First-principles data

r²SCAN + SOC run on Au1 Rh1 S2 [No. 166], electron carriers (remark: The undoped crystal's own electrons and holes change the coefficient by 10 μV/K or more up to 10¹⁹ per cm³ at 900 K, and the second set's often at heavier doping and lower temperature too. Those values hang on the gap, and on giving electrons and holes the same relaxation time. r2SCAN usually makes a gap too narrow. HSE06 gives these bands a gap of 1.53 eV) finished: 300 K Seebeck coefficient when doped to 1e+18 carriers per cubic centimeter = -528 μV K⁻¹, 300 K Seebeck coefficient when doped to 1e+19 carriers per cubic centimeter = -332 μV K⁻¹, 300 K Seebeck coefficient when doped to 1e+20 carriers per cubic centimeter = -151 μV K⁻¹, 300 K Seebeck coefficient when doped to 1e+21 carriers per cubic centimeter = -43 μV K⁻¹
DFT (PBEsol) run on CsAlTe2 [I4/mcm] finished: lowest zone-center optical phonon frequency (negative if imaginary) = 43.61 1/cm, average κL at 300 K = 1.380 W/m·K, lattice contribution to the thermal conductivity normal to the c axis at 300 K = 0.658 W/m·K, lattice thermal conductivity κL along c at 300 K = 2.825 W/m·K, average lattice thermal conductivity of the isotopically pure crystal at 300 K = 1.390 W/m·K